Calculated properties

TaNiAl (space group Imma) by r²SCAN -> unit cell volume (12 atoms) 166.0 Å³
ScGeSbTe4 (space group Cmme) by DFT-LDA -> volume of the conventional unit cell (28 atoms) 815.9 Å³
chalcopyrite CdGeAs2 (space group I-42d) by r2SCAN+SOC -> unit-cell volume (16 atoms) 404.0 Å³
Zn3S2Te (space group Imm2) by GGA-PBEsol -> volume of the conventional unit cell (12 atoms) 261.8 Å³
InBPAs (space group R3m) by GGA-PBEsol -> unit cell volume (hexagonal axes, Z = 3) 230.3 Å³, volume per atom 19.19 Å³
AlB$_3$P$_4$ (space group Pmm2) by GFN1-xTB (tight binding) -> conventional cell volume (Z = 1) 147.9 Å³
TaMoCr$_2$C$_2$ (space group Pm) by HSE -> volume of the unit cell (Z = 1) 67.41 Å³
L12 TaIr3 (space group Pm-3m) by PET-MAD-S 1.6 (machine-learned potential) -> unit cell volume 59.47 Å³, number of formula units Z 1, volume per atom 14.87 Å³
PbZn$_2$SnSe$_4$ (space group Pmmm) by r²SCAN -> unit cell volume (Z = 1) 190.3 Å³, volume per atom 23.79 Å³
VFeSb (space group P6$_3$/mmc) by MACE-MPA-0 (machine-learned potential) -> unit cell volume (6 atoms) 87.99 Å³
Ta$_3$S$_4$ (space group P6$_3$/m) by r2SCAN+rVV10 -> unit cell volume (14 atoms) 265.2 Å³
Nb$_3$Ir$_5$ (space group Amm2) by MACE-MPA-0 (machine-learned potential) -> conventional cell volume (Z = 2) 249.5 Å³, volume per atom 15.60 Å³